1. ordered Sn0.5Ge0.5Se0.75Te0.25 [Pm]: HSE06 theoretical smallest direct gap 0.988 eV
2. AcMgReO6 [P312]: r2SCAN electron effective mass 1.30 m_e
3. Ba3Nb2S7 [I4/mmm]: PBEsol with the coupling to phonons Sommerfeld coefficient γ 8.00 mJ/(mol K²)
4. hexagonal Co(0001)/tetragonal HfO2(101): r2SCAN+rVV10 (remark: this method failed a lab check: work of separation) work of separation 1.35 J/m²
5. rock-salt RbCl: r2SCAN and r2SCAN+rVV10 highest polar longitudinal frequency 179 cm-1 [measured: zone-centre LO phonon = 5.284 THz]
6. Al1 Se8 Ta4 [F-43m]: r2SCAN field gradient Vzz (Al) 0.00 ×10²¹ V/m², field gradient Vzz (Ta) 3.59 ×10²¹ V/m², field gradient's asymmetry (Ta) 0.00, quadrupole coupling size (Ta) 275 MHz, highest NQR line (Ta) 59.0 MHz
7. Au1 Li1 Se2 [C2/m]: r2SCAN+rVV10 shear modulus 15 GPa, Young's modulus 41 GPa
8. Al1 Mn1 Ni1 Rh1 [F-43m]: r2SCAN magnetic moment 1.24 μB/atom
9. As1 Ba1 O6 Te1 [P312]: r2SCAN states at the Fermi level per eV per atom of its element (Ba 5d) 0.055, states at the Fermi level per eV per atom of its element (As 4s) 0.023, states at the Fermi level per eV per atom of its element (As 4p) 0.005, states at the Fermi level per eV per atom of its element (Te 5s) 0.80, states at the Fermi level per eV per atom of its element (Te 5p) 0.006, states at the Fermi level per eV per atom of its element (O 2p) 0.28
10. As1 Sc1 Ti1 [P4/nmm]: r2SCAN (remark: the magnetic order is undecided) largest atomic moment 0.41 μB, magnetisation 0.00 T, size of the spin polarisation at Fermi level 0.00 %, lead of parallel spins over the best other order -2 meV per magnetic atom
11. amorphous Si39Ge25S36: r2SCAN+rVV10 (remark: a learned potential made the glass; this method failed its lab check; its conductivities tend to be low) Allen-Feldman thermal conductivity (100 K) 0.244 W/(m K), Allen-Feldman thermal conductivity (150 K) 0.283 W/(m K), Allen-Feldman thermal conductivity (200 K) 0.303 W/(m K), Allen-Feldman thermal conductivity (250 K) 0.314 W/(m K), Allen-Feldman thermal conductivity (400 K) 0.328 W/(m K), Allen-Feldman thermal conductivity (500 K) 0.331 W/(m K)
12. N31 Ta1 Ti29 [P3m1]: r2SCAN theoretical band gap 0.00 eV
13. Cu2AlBS4 [I-4], S 2p core level, reference: 2H-TaS2, in space group 194: r2SCAN binding energy from the valence band top 162.48 eV, binding energy shift 1.67 eV, initial state part of the shift 0.85 eV, screening part of the shift 0.81 eV
14. sillimanite (Al2SiO5), Ti-on-Al substitution, site 4c at 0.15 0.25 0.36: r2SCAN with HSE06 band edges emission width at 300 K (hole capture at charge 0) 0.87 eV
15. Eu(BH4)2 [Pbcn], (010) surface, ending in 2 H over Eu, from the bulk band edges: HSE06 surface electron affinity 1.47 eV
16. Ca6 La1 Sr1 [C2/m]: r2SCAN elastic constant (C11) 31.3 GPa, elastic constant (C12) 14.3 GPa, elastic constant (C13) 6.5 GPa, elastic constant (C22) 23.4 GPa, elastic constant (C23) 15.7 GPa, elastic constant (C33) 29.2 GPa